Simulation summary

Calculations on CrVON in Pmm2 with DFT-HSE06 yield a calculated E_g^dir of 0.76 eV.
With DFT-HSE06, we obtain for RbYTe4 in P4/nbm a calculated E_g^dir of 1.57 eV, a bandgap calculated with spin–orbit coupling (SOC) of 0.64 eV and a calculated minimum direct band gap with spin-orbit coupling of 1.52 eV.